Calculated properties

vdW-DF-cx run on ZnTe (F-43m) finished: unit cell volume (Z = 4) = 226.5 Å³, volume per atom = 28.31 Å³
r2SCAN+rVV10 run on CoPtS2Br2 (R-3m) finished: volume of the unit cell (hexagonal axes, Z = 3) = 387.7 Å³
r2SCAN meta-GGA run on GaAlPSb (I-4m2) finished: conventional cell volume = 783.8 Å³, number of formula units Z = 8, volume per atom = 24.50 Å³
r2SCAN+U run on BaCoPtO4 (P-1) finished: unit cell volume = 196.3 Å³, number of formula units Z = 2